[PET-MAD-S 1.6 (machine-learned potential)] Ge1 S1 Sn1 Te1 in Cm, no. 8: cell volume V (8 atoms) = 221.7 Å³